ZrHf2CaN4 (01-18) surface (#166)
functional: r2SCAN
surface energy γ: 1.68 J/m2

Nd2Cu3Zn3Ge3 (P-62m), (11-21) surface
functional: r2SCAN
surface energy γ: 1.07 J/m2

Ba25Ra7O32 (100) surface (#221)
functional: LDA
surface energy γ: 0.43 J/m2

Al7La2 (20-1) surface (#12)
functional: r2SCAN
surface energy γ: 0.93 J/m2

La3B4 (100) surface (#71), slab thickness = 7.9 Å
functional: HSE06
remark: doubtful: it includes the strain energy of another functional's geometry
surface energy γ: 1.46 J/m2

CrAl2MnN4 (110) surface (#82)
functional: r2SCAN
surface energy γ: 2.10 J/m2

PbClBr (001) surface (#62), slab thickness = 13.7 Å
functional: HISS
remark: doubtful: it includes the strain energy of another functional's geometry
surface energy γ: 0.12 J/m2

CdSiAsP (011) surface (#24)
functional: r2SCAN+rVV10
surface energy γ: 0.91 J/m2